SrCuIrO₆ (space group C2, no. 5) by r2SCAN and HSE06 (remark: signs depend on the cell's orientation) => d14 coefficient -1.3 pC/N, d16 coefficient 3.0 pC/N, d21 coefficient -6.7 pC/N, d22 coefficient 3.5 pC/N, d23 coefficient 3.8 pC/N, d25 coefficient 12.7 pC/N
Ti₂Ni₂GaSb (space group I-42d, no. 122) by DFT-r2SCAN (remark: signs depend on the cell's orientation) => d14 coefficient 4.7 pC/N, d36 coefficient 5.3 pC/N
LiScP₂O₇ (lithium scandium diphosphate) (space group P2₁, no. 4) by DFT-r2SCAN (remark: signs depend on the cell's orientation) => d34 coefficient 1.2 pC/N, d36 coefficient -1.1 pC/N
AgCuZnSiTe₄ (space group I-4, no. 82) by r2SCAN+rVV10 and r2SCAN (remark: signs depend on the cell's orientation) => d14 coefficient -0.8 pC/N, d15 coefficient -0.6 pC/N, d31 coefficient -0.7 pC/N, d36 coefficient -2.0 pC/N
MnP₄O₁₂ (space group P2₁, no. 4) by r2SCAN+U and HSE06 (remark: signs depend on the cell's orientation) => d34 coefficient 4.0 pC/N, d36 coefficient 0.8 pC/N
MgZn₃Se₄ (space group P-43m, no. 215) by DFT-r2SCAN (remark: signs depend on the cell's orientation) => d14 coefficient 1.8 pC/N
In₂AsP (space group P-4m2, no. 115) by r2SCAN+rVV10 and r2SCAN (remark: signs depend on the cell's orientation) => d15 coefficient -0.6 pC/N, d31 coefficient -0.3 pC/N
Zr₂Pd₂GaBi (space group I-42d, no. 122) by DFT-r2SCAN (remark: signs depend on the cell's orientation) => d14 coefficient -3.1 pC/N, d36 coefficient -1.8 pC/N
BaRuTeO₆ (space group P312, no. 149) by r2SCAN and HSE06 (remark: signs depend on the cell's orientation) => d14 coefficient -3.4 pC/N, d22 coefficient -2.4 pC/N
Ba₄Bi₂O (space group I4mm, no. 107) by r2SCAN+rVV10 and r2SCAN (remark: signs depend on the cell's orientation) => d15 coefficient 7.1 pC/N, d31 coefficient -4.1 pC/N, d33 coefficient 17.3 pC/N
Te2SO4F6 (space group P212121) by DFT-r2SCAN (remark: signs depend on the cell's orientation) => d14 coefficient -21.4 pC/N, d25 coefficient -13.3 pC/N, d36 coefficient -19.8 pC/N
Ti3Pd4Sb4 (space group I-42m) by DFT-r2SCAN (remark: signs depend on the cell's orientation) => d14 coefficient -3.2 pC/N, d36 coefficient -3.0 pC/N